First-principles data

Q: What does rigid-ion Morse (force field) give for tetragonal BaCu2O2 (space group #141) (remark: doubtful: it relaxed to a cell whose proportions differ from the given one's by over 8%)?
A: The volume of the conventional unit cell (Z = 4) is 320.9 Å³ and the volume per atom is 16.05 Å³.

Q: What does BEEF-vdW give for tetragonal RbNaGa2Si2 (space group #99)?
A: The volume of the conventional unit cell is 156.9 Å³ and the number of formula units Z is 1.

Task: estimate the PET-MAD-S 1.6 (machine-learned potential) result for HgBe4SSe4 (space group R3m).
Answer: volume of the conventional unit cell (hexagonal axes) 560.3 Å³ and number of atoms in the cell 30

Task: estimate the DFT (PBEsol) result for VCoNiSi6 (space group I4mm).
Answer: volume of the conventional unit cell (18 atoms) 241.2 Å³